Calculated properties

W<sub>2</sub>VC<sub>2</sub>Si (Amm2) / PBEsol / ΔH<sub>f</sub>: -0.1 eV per atom
RbBrCl3 (P1) / r²SCAN+rVV10 / ΔH<sub>f</sub>: -1.1 eV per atom
Mn<sub>2</sub>P (dimanganese phosphide) (P4/nmm) / LDA (remark: not the ground state; doubtful: it includes the strain energy of another functional's geometry) / ΔH<sub>f</sub>: -0.4 eV per atom
ScHf4Ir3Pt2Sn2Bi2Te (Cm) / r2SCAN / ΔH<sub>f</sub>: -0.9 eV per atom
BaPd (P63/mmc) / r2SCAN / ΔH<sub>f</sub>: -0.6 eV per atom
CaAuIn (P-62m) / r2SCAN / ΔH<sub>f</sub>: -0.8 eV per atom
Y<sub>4</sub>SbPSe<sub>2</sub> (P2/m) / r²SCAN+rVV10 / ΔH<sub>f</sub>: -1.9 eV per atom
Sn<sub>2</sub>GeO<sub>6</sub> (P2<sub>1</sub>2<sub>1</sub>2) / r²SCAN+rVV10 / ΔH<sub>f</sub>: -1.9 eV per atom
Pt10NiPd (P2/m) / r2SCAN / ΔH<sub>f</sub>: 0.0 eV per atom
K<sub>4</sub>Hf<sub>5</sub>O<sub>12</sub> (potassium hafnium oxide) (P-3m1) / r2SCAN / ΔH<sub>f</sub>: -3.2 eV per atom
CsMgAlP<sub>2</sub> (cesium magnesium aluminum phosphide) (Cccm) / HSE06 / ΔH<sub>f</sub>: -0.8 eV per atom
Zn2SSe (Pmc21) / PET-OMat-S+D3(BJ) (machine-learned potential) / ΔH<sub>f</sub>: -0.8 eV per atom
Y<sub>4</sub>InAsTe<sub>2</sub> (P2/m) / r²SCAN+rVV10 / ΔH<sub>f</sub>: -1.4 eV per atom
cattierite (cobalt disulphide) / SCAN (remark: doubtful: it includes the strain energy of another functional's geometry) / ΔH<sub>f</sub>: -0.6 eV per atom; vs experiment: formation enthalpy -36.6 kcal/mol (pyrite, 298 K)
Ca<sub>2</sub>HfS<sub>4</sub> (calcium hafnium sulfide) (Cmmm) / r2SCAN / ΔH<sub>f</sub>: -2.2 eV per atom
Mo2CrTaN4 (P-3m1) / HSE06 / ΔH<sub>f</sub>: -0.4 eV per atom
ZrTiInN (zirconium titanium indium nitride) (P6<sub>3</sub>mc) / r2SCAN / ΔH<sub>f</sub>: -1.2 eV per atom
EuInBr<sub>3</sub> (europium indium bromide) (Cmcm) / r²SCAN+rVV10 / ΔH<sub>f</sub>: -1.7 eV per atom
Ti<sub>3</sub>CrCo<sub>4</sub>Si<sub>4</sub> (titanium chromium cobalt silicide) (Pmc2<sub>1</sub>) / r2SCAN / ΔH<sub>f</sub>: -0.7 eV per atom
CaHgAl<sub>4</sub>Ge<sub>2</sub> (calcium mercury aluminum germanide) (R-3m) / PET-OMat-S (machine-learned potential) / ΔH<sub>f</sub>: -0.2 eV per atom
HfInBiSe (hafnium indium bismuth selenide) (Cm) / r²SCAN+rVV10 / ΔH<sub>f</sub>: -0.6 eV per atom
intermetallic Nb<sub>5</sub>Mo<sub>4</sub>Cr (P4/mmm) / r2SCAN / ΔH<sub>f</sub>: -0.1 eV per atom
Ba<sub>2</sub>PdAs<sub>3</sub> (barium palladium arsenide) (Fmmm) / r²SCAN+rVV10 / ΔH<sub>f</sub>: -1.0 eV per atom
SrPtIn (Pnma) / r²SCAN+rVV10 / ΔH<sub>f</sub>: -0.9 eV per atom
BeHg<sub>2</sub>Te<sub>3</sub> (beryllium mercury telluride) (Cmc2<sub>1</sub>) / GAM (remark: doubtful: it includes the strain energy of another functional's geometry) / ΔH<sub>f</sub>: 0.1 eV per atom
Cr<sub>2</sub>N (chromium heminitride) (I4<sub>1</sub>/amd) / r2SCAN / ΔH<sub>f</sub>: -0.4 eV per atom; vs experiment: Cr2N (hexagonal, P-31m): formation enthalpy -25.2 kcal/mol
PbBiMnO<sub>4</sub> (lead bismuth manganese oxide) (Pbam) / r2SCAN / ΔH<sub>f</sub>: -1.5 eV per atom
MgCN<sub>2</sub> (magnesium carbodiimide) (R-3m) / r²SCAN+rVV10 / ΔH<sub>f</sub>: -0.8 eV per atom; vs experiment: formation enthalpy -0.661 eV/atom (298 K)
CaZn3SeTeS2 (Pmm2) / PBEsol / ΔH<sub>f</sub>: -0.9 eV per atom
BaMn<sub>2</sub>P<sub>2</sub> (barium manganese phosphide) (I4/mmm) / r²SCAN+D3 / ΔH<sub>f</sub>: -1.1 eV per atom
Ga<sub>5</sub>Al<sub>3</sub>N<sub>7</sub>Sb (P3m1) / LDA (remark: doubtful: it includes the strain energy of another functional's geometry) / ΔH<sub>f</sub>: -0.9 eV per atom
HgCdSe<sub>2</sub> (mercury cadmium selenide) (R3m) / r2SCAN / ΔH<sub>f</sub>: -0.5 eV per atom